We ran DFT-PBEsol on orthorhombic Tl2Ag2SnS4 (Ibam) and found that its cell volume (Z = 4) is 860.4 Å³ and its volume per atom is 23.90 Å³.
We ran hybrid DFT (HSE06) on YTiNO2 (I212121) and found that its unit-cell volume (Z = 4) is 227.3 Å³ and its volume per atom is 11.36 Å³.
We ran DFT (r2SCAN) on CaLa5 (P4/mmm) and found that its volume of the unit cell is 236.3 Å³, its number of formula units Z is 1 and its volume per atom is 39.39 Å³.
We ran PET-OMat-S (machine-learned potential) on cubic KBaTi2O6 (Fm-3m) and found that its unit cell volume is 513.2 Å³ and its number of atoms in the cell is 40.
When trigonal CoCu (P-3m1) is calculated with PET-OMat-S (machine-learned potential), the unit cell volume (Z = 3) is 67.86 Å³.
When BiNbO4 (Cmmm) is calculated with MACE-MPA-0 (machine-learned potential), the unit cell volume is 176.4 Å³ and the number of formula units Z is 2.
We ran DFT (r2SCAN) on triclinic Na4NpO4(OH)3·2H2O (P-1) and found that its unit cell volume (42 atoms) is 460.3 Å³.
We ran r2SCAN+rVV10 on rhombohedral Mg4VO5 (R-3m) and found that its unit-cell volume (hexagonal axes) is 279.6 Å³ and its number of formula units Z is 3.
When monoclinic Ge2SiN4 (Cc) is calculated with DFT-PBEsol, the unit cell volume is 300.0 Å³, the number of atoms in the cell is 28 and the volume per atom is 10.72 Å³.
When InAlN2 (P3m1) is calculated with RPBE, the unit cell volume is 53.78 Å³ and the number of formula units Z is 1.
When tetragonal Sr2ZnGa3Al4 (P-4m2) is calculated with DFT (LDA), the unit cell volume (10 atoms) is 200.5 Å³.
We ran DFT (r2SCAN) on tetragonal Ba2Y2Bi2S (I4/mmm) and found that its unit cell volume (Z = 2) is 489.5 Å³.
When NbPtPd4 (P2/m) is calculated with r2SCAN+rVV10, the conventional cell volume (Z = 1) is 90.61 Å³ and the volume per atom is 15.10 Å³.
We ran N12 on CoTi2Te4 (C2/m) and found that its cell volume (14 atoms) is 288.5 Å³ and its volume per atom is 20.61 Å³.
We ran MACE-MPA-0 (machine-learned potential) on hexagonal close-packed Ti and found that its unit cell volume (2 atoms) is 34.56 Å³.
When Nb2Fe (P-3m1) is calculated with DFT (r2SCAN) (remark: doubtful: a missing or small moment may come from starting with too little spin, or none), the cell volume V (6 atoms) is 91.64 Å³.
When Mg2Pb5S5Se2 (Cm) is calculated with PET-OMat-S (machine-learned potential), the unit cell volume is 707.5 Å³ and the number of formula units Z is 2.
When tetragonal MnNi3N (P4/mmm) is calculated with DFT-PBEsol, the unit cell volume (Z = 1) is 50.89 Å³ and the volume per atom is 10.18 Å³.
We ran PET-OMat-S (machine-learned potential) on fergusonite GdNbO4 and found that its cell volume V (Z = 4) is 315.2 Å³.
We ran r2SCAN+rVV10 on trigonal Ge2Au2Te5 (P-3m1) and found that its conventional cell volume is 226.9 Å³ and its number of formula units Z is 1.
When LaOs2 (P63/mmc) is calculated with DFT (r2SCAN), the unit cell volume (Z = 4) is 230.6 Å³.
We ran MACE-MPA-0+D3(BJ) (machine-learned potential) on tetragonal CdSn3O4 (P4mm) and found that its unit cell volume (Z = 1) is 141.9 Å³.
When tetragonal NaBH4 (P42/nmc) is calculated with r2SCANh, the conventional cell volume (12 atoms) is 106.9 Å³.
We ran DFT-PBEsol on orthorhombic Sc6InN7 (Immm) and found that its cell volume (28 atoms) is 317.8 Å³ and its volume per atom is 11.35 Å³.
We ran DFT (r2SCAN) on cubic Y4GeTe3 (Pm-3m) and found that its volume of the conventional unit cell is 227.0 Å³ and its number of formula units Z is 1.
We ran r2SCAN+U on rhombohedral FeRh15O24 (R3) and found that its unit cell volume (hexagonal axes, 120 atoms) is 1267 Å³.
We ran PBE+D3(BJ) on rhombohedral AgGaS2 (R3m) and found that its unit cell volume (hexagonal axes) is 228.8 Å³ and its number of atoms in the cell is 12.
When rhombohedral HfZrCN (R3m) is calculated with DFT (r2SCAN), the cell volume V (hexagonal axes, Z = 3) is 147.8 Å³.
We ran EAM (force field) on orthorhombic AuPb4 (Ccce) and found that its unit cell volume is 596.0 Å³ and its number of atoms in the cell is 20.
We ran r2SCAN+rVV10 on trigonal GeSc4STe6 (P-3m1) and found that its cell volume V (Z = 1) is 335.4 Å³.
When orthorhombic MgTi2O5 (Pmmn) is calculated with rigid-ion Morse (force field) (remark: doubtful: it relaxed to a cell whose proportions differ from the given one's by over 8%), the cell volume V (16 atoms) is 189.5 Å³.
When cubic TaAlCu4 (F-43m) is calculated with DFT (LDA), the cell volume V (24 atoms) is 300.6 Å³ and the volume per atom is 12.52 Å³.